{"compound": "lisiguangite (BiCuPtS3)", "system": "F-for-S substitution (F_S), site 4a at 0.24 0.13 0.91, in the growth that favours it most", "method": "r2SCAN with HSE06 band edges", "formation energy with Fermi level at valence band top (charge +1) [eV]": 0.67, "formation energy with Fermi level at valence band top (charge 0) [eV]": 1.77, "formation energy with Fermi level at valence band top (charge -1) [eV]": 2.53}
{"compound": "Rb2YScTe4", "space_group": "P2/m", "system": "N on Te's site, site 2m at 0.24 0 0.7, in the growth that favours it most", "method": "r2SCAN+rVV10 with HSE06 band edges", "formation energy with Fermi level at valence band top (charge +1) [eV]": 3.32, "formation energy with Fermi level at valence band top (charge 0) [eV]": 2.81, "formation energy with Fermi level at valence band top (charge -1) [eV]": 2.85}
{"compound": "L21 Ru2TiSn", "system": "As-for-Sn substitution (As_Sn), in the growth that favours it most", "method": "r2SCAN with HSE06 band edges", "remark": "further charges may be stable", "formation energy with Fermi level at valence band top (charge +1) [eV]": 0.34, "formation energy with Fermi level at valence band top (charge 0) [eV]": 1.01}
{"compound": "Mg3HgO4", "space_group": "Cmmm", "system": "Al on Mg's site, site 2a at 0 0 0, in equilibrium with the phases into which the crystal would decompose", "method": "r2SCAN with HSE06 band edges", "formation energy with Fermi level at valence band top (charge +1) [eV]": -1.04, "formation energy with Fermi level at valence band top (charge 0) [eV]": 1.10}
{"compound": "Ba4AgAuO6", "space_group": "Cmcm, No. 63", "system": "Au-on-Ba antisite defect (Au_Ba), site 8g at 0.15 0.93 0.25, in the growth that favours it most", "method": "r2SCAN with HSE06 band edges", "remark": "further charges may be stable", "formation energy with Fermi level at valence band top (charge +1) [eV]": 2.34, "formation energy with Fermi level at valence band top (charge 0) [eV]": 2.66, "formation energy with Fermi level at valence band top (charge -1) [eV]": 3.46, "formation energy with Fermi level at valence band top (charge -2) [eV]": 5.97, "formation energy with Fermi level at valence band top (charge -3) [eV]": 8.44}
{"compound": "C20H14O2", "space_group": "P-1, No. 2", "system": "O monovacancy (V_O), in equilibrium with the phases into which the crystal would decompose", "method": "r2SCAN+rVV10 with HSE06 band edges", "formation energy with Fermi level at valence band top (charge +2) [eV]": 1.45, "formation energy with Fermi level at valence band top (charge +1) [eV]": 0.78, "formation energy with Fermi level at valence band top (charge 0) [eV]": 1.97}
{"compound": "Sr4BiI5", "space_group": "C2/m", "system": "interstitial H, in the growth that favours it most", "method": "r2SCAN+rVV10 with HSE06 band edges", "remark": "further charges may be stable", "formation energy with Fermi level at valence band top (charge +1) [eV]": 0.93, "formation energy with Fermi level at valence band top (charge -1) [eV]": 2.17}
{"compound": "Cu2CdSnSe2S2", "space_group": "C2", "system": "Sn vacancy, in the growth that favours it most", "method": "r2SCAN with HSE06 band edges", "remark": "further charges may be stable", "formation energy with Fermi level at valence band top (charge +2) [eV]": 2.31, "formation energy with Fermi level at valence band top (charge +1) [eV]": 2.60, "formation energy with Fermi level at valence band top (charge 0) [eV]": 3.26, "formation energy with Fermi level at valence band top (charge -1) [eV]": 4.04, "formation energy with Fermi level at valence band top (charge -2) [eV]": 4.66, "formation energy with Fermi level at valence band top (charge -3) [eV]": 6.30}